Simulation summary

Task: estimate the DFT (PBEsol) result for orthorhombic MnOs6Al5 (Cmmm).
Answer: unit-cell volume 319.2 Å³ and number of atoms in the cell 24

Task: estimate the DFT (PBE) result for hexagonal ScAuGe (P63mc).
Answer: cell volume V 113.9 Å³ and number of atoms in the cell 6

Task: estimate the DFT (PBEsol) result for monoclinic HfTiO4 (C2).
Answer: volume of the unit cell (12 atoms) 151.2 Å³ and volume per atom 12.60 Å³

Q: What does r²SCAN+rVV10 give for MgTiPt2 (Fm-3m)?
A: The unit-cell volume is 247.5 Å³, the number of atoms in the cell is 16 and the volume per atom is 15.47 Å³.

Q: What does rVV10 give for trigonal Hf4ZrS9Te (P3m1)?
A: The unit cell volume (15 atoms) is 353.3 Å³ and the volume per atom is 23.55 Å³.

Q: What does r²SCAN+rVV10 give for NaOH·2H2O (Pmm2)?
A: The cell volume is 76.14 Å³ and the number of atoms in the cell is 9.

Q: What does HISS give for cubic Mo3Mg (Pm-3n)?
A: The unit cell volume is 123.2 Å³ and the number of formula units Z is 2.

Task: estimate the PET-OMat-S+D3(BJ) (machine-learned potential) result for rhombohedral Hf2TiS3Se3 (R3).
Answer: unit cell volume (hexagonal axes, Z = 3) 589.7 Å³

Task: estimate the DFT (PBE) result for HfTi3N4 (Cmmm).
Answer: cell volume V 162.8 Å³ and number of formula units Z 2

Q: What does PET-OMAD-S (machine-learned potential) give for ScAlBN3 (P3m1)?
A: The volume of the conventional unit cell is 60.76 Å³ and the number of atoms in the cell is 6.

Q: What does PET-MAD-S 1.6 (machine-learned potential) give for monoclinic PtPdTe4 (C2/m)?
A: The volume of the unit cell is 310.2 Å³, the number of atoms in the cell is 12 and the volume per atom is 25.85 Å³.

Task: estimate the r2SCAN meta-GGA result for tetragonal MgHg2Be2S5 (I-4m2).
Answer: unit cell volume 404.2 Å³ and number of atoms in the cell 20

Task: estimate the r2SCAN meta-GGA result for Mn4BeGaB4 (Pmmm).
Answer: unit cell volume (10 atoms) 91.70 Å³

Q: What does r2SCAN meta-GGA give for monoclinic ZrTiTe3 (P21/m)?
A: The cell volume V (10 atoms) is 273.7 Å³ and the volume per atom is 27.37 Å³.

Q: What does PET-OMat-S (machine-learned potential) give for Cd2PI (R3m)?
A: The cell volume V (hexagonal axes) is 407.2 Å³ and the number of formula units Z is 3.

Task: estimate the r²SCAN+rVV10 result for chalcopyrite BeGeAs2.
Answer: cell volume (Z = 4) 313.4 Å³

Task: estimate the DFT (PBEsol) result for rock-salt PbTe (Fm-3m).
Answer: unit cell volume 267.4 Å³ and number of atoms in the cell 8

Q: What does r²SCAN+U give for orthorhombic CuNi3O4 (Cmmm)?
A: The volume of the unit cell (Z = 2) is 148.5 Å³.

Task: estimate the r²SCAN-L result for NbMo (Fd-3m).
Answer: unit cell volume 268.7 Å³ and number of atoms in the cell 16

Task: estimate the r²SCAN+rVV10 result for monoclinic GdHg11PSe4S7 (Pc).
Answer: cell volume 1272 Å³ and number of atoms in the cell 48

Q: What does HSE06 hybrid DFT give for hexagonal TiPdAl (P63/mmc)?
A: The cell volume is 90.90 Å³, the number of formula units Z is 2 and the volume per atom is 15.15 Å³.

Task: estimate the r2SCAN meta-GGA result for hexagonal ZrRuSi (P-62m).
Answer: unit cell volume (9 atoms) 142.9 Å³ and volume per atom 15.88 Å³

Task: estimate the r²SCAN+rVV10 result for monoclinic CsIn3Ga2Te8 (C2/m).
Answer: unit-cell volume 944.7 Å³ and number of formula units Z 2

Q: What does r²SCAN+U give for Sr3YCrO6 (R-3c)?
A: The conventional cell volume (hexagonal axes) is 933.2 Å³ and the number of atoms in the cell is 66.

Task: estimate the DFT (PBEsol) result for cubic Mg3ZrCu4 (Im-3m).
Answer: unit cell volume (Z = 2) 250.9 Å³

Task: estimate the r2SCAN meta-GGA result for W8B6C5 (R-3m).
Answer: volume of the conventional unit cell (hexagonal axes) 568.3 Å³ and number of formula units Z 3

Q: What does revTPSS give for high-temperature Ru2Ge3?
A: The volume of the unit cell (Z = 4) is 300.6 Å³.

Task: estimate the PBE+D3(BJ) result for hexagonal ZnSiN2 (P-6m2).
Answer: cell volume V 46.08 Å³, number of atoms in the cell 4 and volume per atom 11.52 Å³

Task: estimate the r²SCAN+rVV10 result for hexagonal Sc2Te3 (P63/mcm).
Answer: cell volume V (Z = 2) 297.7 Å³

Task: estimate the DFT (PBE) result for trigonal Ni3AuIn2 (P-3m1).
Answer: unit cell volume (6 atoms) 90.73 Å³

Q: What does DFT (PBEsol) give for ZrV2N4 (Cmcm)?
A: The unit cell volume is 265.8 Å³, the number of formula units Z is 4 and the volume per atom is 9.492 Å³.

Q: What does r2SCAN meta-GGA give for CrZnSbTe (P3m1)?
A: The unit cell volume (4 atoms) is 100.4 Å³.